Computed values

At the SevenNet-l3i5 (machine-learned potential) level, ScGaTe₂H₂ (Pmm2) (remark: doubtful: it relaxed to a cell whose proportions differ from the given one's by over 8%) shows a volume of the conventional unit cell (Z = 1) of 114.5 Å³.
According to rVV10, YHCl2 (P63/mmc) has a volume of the conventional unit cell (8 atoms) of 157.5 Å³ and a volume per atom of 19.69 Å³.
According to PET-OMat-S (machine-learned potential), HfGeSn₄N₈ (Pm) has a volume of the conventional unit cell (14 atoms) of 227.7 Å³.
At the r²SCAN+rVV10 level, Rb₂SiAs₂ (Ibam) shows a volume of the conventional unit cell of 633.2 Å³, a number of atoms in the cell of 20 and a volume per atom of 31.66 Å³.
According to r²SCAN+D3(BJ), HfTeSe4 (C2/m) has a volume of the conventional unit cell of 319.1 Å³ and a number of atoms in the cell of 12.
According to rev-vdW-DF2, carbon tet (CCl₄) (Fdd2) has a volume of the conventional unit cell (Z = 8) of 1030 Å³.
At the DFT-PBEsol level, Pb4SnS2Se3 (R-3m) shows a volume of the conventional unit cell (hexagonal axes) of 806.6 Å³ and a number of atoms in the cell of 30.
According to MACE-MPA-0 (machine-learned potential), MgCd₂Sc₆Pb₃ (C2/m) has a volume of the conventional unit cell (24 atoms) of 554.1 Å³.
At the MACE-MPA-0 (machine-learned potential) level, Sc₅Sn₃ (P6₃/mcm) shows a volume of the conventional unit cell of 378.3 Å³ and a number of formula units Z of 2.
According to DFT-r2SCAN, HfCoRh₄Zn₂ (P4/mmm) has a volume of the conventional unit cell of 113.0 Å³, a number of formula units Z of 1 and a volume per atom of 14.13 Å³.
According to r²SCAN+D3(BJ), α-Bi2SeO5 (Aem2) has a volume of the conventional unit cell (Z = 8) of 1013 Å³.
According to DFT-r2SCAN, Li₄Pd₃As (I4/mmm) has a volume of the conventional unit cell of 221.3 Å³, a number of formula units Z of 2 and a volume per atom of 13.83 Å³.
At the DFT-PBEsol level, Mn₂Ni₄TlGa (R3̄m) shows a volume of the conventional unit cell (hexagonal axes) of 304.4 Å³, a number of formula units Z of 3 and a volume per atom of 12.68 Å³.
At the DFT-r2SCAN level, CaCu8P4 (I4/m) shows a volume of the conventional unit cell of 378.6 Å³ and a number of formula units Z of 2.
According to DFT-r2SCAN, Sc₃SiSe₂ (C2/m) has a volume of the conventional unit cell of 493.4 Å³ and a number of formula units Z of 4.
According to DFT-HSE06, TmZn (Pm3̄m) has a volume of the conventional unit cell (Z = 1) of 43.84 Å³ and a volume per atom of 21.92 Å³.
At the DFT-r2SCAN level, Cs₃Y₂I₉ (P6₃/mmc) shows a volume of the conventional unit cell (Z = 2) of 1354 Å³.
According to AM05, Sr2MgSe3 (Immm) has a volume of the conventional unit cell of 324.1 Å³ and a number of formula units Z of 2.
At the DFT-PBEsol level, Ca2VO4 (I4/mmm) shows a volume of the conventional unit cell of 163.0 Å³ and a number of formula units Z of 2.
According to PET-OMat-S (machine-learned potential), Nb₃P (I4̄2m) has a volume of the conventional unit cell of 533.6 Å³ and a number of formula units Z of 8.
At the MACE-MPA-0 (machine-learned potential) level, Sr₂SnRuO₆ (I4/m) shows a volume of the conventional unit cell of 264.8 Å³ and a number of atoms in the cell of 20.
At the r²SCAN+U level, manganese fluorotitanate (MnTiF₆) (R3̄) shows a volume of the conventional unit cell (hexagonal axes) of 336.2 Å³ and a number of atoms in the cell of 24.
According to DFT-PBEsol, GaBNP (P3m1) has a volume of the conventional unit cell of 46.82 Å³, a number of formula units Z of 1 and a volume per atom of 11.71 Å³.
At the rev-vdW-DF2 level, NbW₃Se₈ (Pmm2) shows a volume of the conventional unit cell (Z = 1) of 250.4 Å³ and a volume per atom of 20.87 Å³.
According to DFT-HSE06, MgCdPt2In2 (P-4m2) has a volume of the conventional unit cell (6 atoms) of 129.2 Å³.
At the MACE-MPA-0 (machine-learned potential) level, Ag₆AsPO₆ (R3) shows a volume of the conventional unit cell (hexagonal axes, 42 atoms) of 604.0 Å³.
At the r²SCAN+rVV10 level, Pb₅H₂Cl₁₂ (P1̄) shows a volume of the conventional unit cell of 496.3 Å³ and a number of formula units Z of 1.
At the DFT-r2SCAN level, Pr₂Mn₂Co₁₅ (R3̄m) shows a volume of the conventional unit cell (hexagonal axes, 57 atoms) of 759.2 Å³.
According to r²SCAN+rVV10, Sn₄Sb₃Se (Cmmm) has a volume of the conventional unit cell (Z = 2) of 445.9 Å³.
At the DFT-r2SCAN level, GdFe2Si2 (I4/mmm) shows a volume of the conventional unit cell (10 atoms) of 157.8 Å³ and a volume per atom of 15.78 Å³.
At the DFT-r2SCAN level, CeFe₂P₂ (I4/mmm) shows a volume of the conventional unit cell of 146.8 Å³ and a number of atoms in the cell of 10.
At the DFT-PBEsol level, OsRu3GeSn3 (P1) shows a volume of the conventional unit cell (Z = 1) of 130.3 Å³ and a volume per atom of 16.29 Å³.